| Crystal | Symmetry | Theory | Net magnetic moment [μB per atom] |
|---|---|---|---|
| CrCoTe4 | #10 | r2SCAN+rVV10 | 0.00 |
| IrPS | #198 | hybrid DFT (HSE06) | 0.00 |
| Lu2RuO5 | P21/c | hybrid DFT (HSE06) | 0.00 |
| Sn2Ga3InBe2As8 | #81 | DFT (r2SCAN) | 0.00 |
| MnEuO3 | #62 | RPBE | 0.59 |
| NpCeS3 | #62 | DFT (r2SCAN) | 0.00 |
| VNb7 | #139 | DFT (r2SCAN) | 0.00 |
| β-FeMoO4 | C2/m | r2SCAN+U+rVV10 | 0.00 |
| AgCeSi2 | #63 | DFT (PBEsol) | 0.07 |
| Au4TiHf | #123 | DFT (r2SCAN) | 0.10 |
| C40 CrSi2 | #180 | DFT (r2SCAN) | 0.00 |
| C18H12MnN2O4 | #2 | r2SCAN+rVV10 | 0.00 |